Calculated properties

crystal; space group; method; DOS at the Fermi level [per eV per atom]
Ru2TiSc; P4/mmm, tetragonal; DFT-r2SCAN; 0.44